Computed values

Within r2SCAN, tetragonal Pt2Pd4Y2B (I4/mmm) is found to have a σ_abs/V for a small spherical nanoparticle in water at λ = 400–700 nm of 13 μm²/μm³ and a σ_abs/V for a small spherical nanoparticle in water at λ = 700–1350 nm of 5.3 μm²/μm³.
monoclinic Ca4RaTe5 (C2/m) was studied in r2SCAN+rVV10, where its hole effective mass perpendicular to the ab plane equals 0.61 m_0, its hole effective mass along the a axis equals 0.69 m_0 and its hole effective mass along b equals 0.73 m_0.
Within LDA, rhombohedral ZnMnSe2 (R-3m) (remark: not the ground state) is found to have a computed bandgap energy of 0.00 eV.
hexagonal SnAsSe3 (P6_3mc) was studied in r2SCAN+rVV10, where its layer strain upon isolation from the bulk equals -0.4 %, its repeat distance per layer in the bulk equals 9.48 Å and its closest atomic contact between neighboring layers equals 3.64 Å.
A Sm_Te center in monoclinic Zn2Te3O8 (C2/c) (8f site at (0.14, 0.2, 0.05), most favorable growth conditions for the defect) was studied in r2SCAN with HSE06 band edges (remark: further charges may be stable), where its ΔH_f (E_F = E_VBM + E_g/2) equals 2.12 eV.
triclinic GaAu5Ag4 (P-1) was studied in r2SCAN, where its resistivity × MFP, worst axis equals 12.8 ×10⁻¹⁶ Ω m².
tetragonal Ga6HfSc (P4/mmm) was studied in r2SCAN, where its per-atom electron population of the occupied Ga(4p) states equals 2.0 and its E_F-referenced center of mass of the occupied Ga 4p partial DOS equals -4.20 eV.
Within r2SCAN+U, Ba2CrSnO6 (I4/mmm) is found to have a shear modulus of 108 GPa, an elastic modulus of 266 GPa, a Poisson ratio of 0.23, a mass density of 6.87 g/cm³, a bulk modulus of 164 GPa and a universal elastic anisotropy index of 0.03.
Within r2SCAN, monoclinic Cu2Ge2AsP3 (C2) is found to have a wavelength at the reflectance minimum of 610 nm and a reflectivity at the bottom of the spectral dip of 16 %.
BaMn3Fe3O11 (Cmcm) was studied in r2SCAN+U shifted to the HSE06 gap, where its refractive index n (λ → ∞) equals 2.41, its ε_inf equals 5.79, its index of refraction at 589 nm equals 2.60, its birefringence in the long-wavelength limit equals 0.137, its birefringence at 589 nm equals 0.177 and its photon energy hν at the 1 per micron onset of direct absorption equals 2.32 eV.
A Mg_La center in monoclinic BiLaO4 (C2/c) was studied in DD-RSH-CAM (remark: further charges may be stable), where its (3+/2+) defect level above the top of the valence band equals 1.71 eV, its (3+/2+) defect level below the bottom of the conduction band equals 1.73 eV, its (2+/+) defect level above the top of the valence band equals 2.01 eV, its (2+/+) defect level below the bottom of the conduction band equals 1.42 eV, its (+/-) defect level above the top of the valence band equals 2.06 eV and its (+/-) defect level below the bottom of the conduction band equals 1.37 eV.
Hf3ZrO8 (P1) was studied in HSE06+BSE, where its electron–hole binding energy of the lowest direct excitonic state equals 0.641 eV, its optical gap (lowest bright exciton) equals 5.447 eV and its n(589 nm) with excitonic effects equals 2.276.